Calculated properties

We ran HSE06 on Na3Tl2I5 in R-3m and found that its computed E_g^dir is 3.60 eV, its computed E_gap with SO coupling is 3.15 eV and its computed minimum direct band gap with spin-orbit coupling is 3.26 eV. We ran HSE06 on CdGaSbTe in R3m and found that its computed E_g^dir is 0.59 eV, its density ρ is 5.61 g cm⁻³ and its decomposition energy (negative if stable) is 45 meV atom⁻¹. We ran HSE06 on Zn3WO6 in R3 and found that its computed E_g^dir is 4.15 eV. We ran HSE06 on chalcopyrite ZnGeAs₂ in I4̄2d and found that its computed E_g^dir is 1.04 eV. Experiment gives it a band gap of 1.15 eV (chalcopyrite, 300 K). We ran HSE06 on Ag₄SiO₄ in P4₂/n and found that its computed E_g^dir is 2.41 eV and its computed E_gap with SO coupling is 1.85 eV. We ran r2SCAN on Al₅O₃F₉ in R3̄c and found that its computed E_g^dir is 7.67 eV. We ran HSE06 on LiAgBr2 in P-4m2 and found that its computed E_g^dir is 3.68 eV and its computed E_gap with SO coupling is 3.62 eV. We ran r2SCAN on BaEu2F8 in C2/m and found that its computed E_g^dir is 1.01 eV. When TaF5 in Pnma is calculated with HSE06, the computed E_g^dir is 8.05 eV, the computed E_gap with SO coupling is 8.01 eV and the computed minimum direct band gap with spin-orbit coupling is 8.01 eV. We ran HSE06 on NpSr₂O₂N₂ in I4/mmm and found that its computed E_g^dir is 1.79 eV. When RhCuTl₂F₆ in Fm3̄m is calculated with HSE06, the computed E_g^dir is 1.74 eV, the computed E_gap with SO coupling is 1.42 eV and the computed minimum direct band gap with spin-orbit coupling is 1.70 eV. When CdO₂ in Pnnm is calculated with LDA, the computed E_g^dir is 1.00 eV.